DFT results

PtSi₂ (Cmce) / DFT-r2SCAN / Fermi-level density of states 0.23 per eV per atom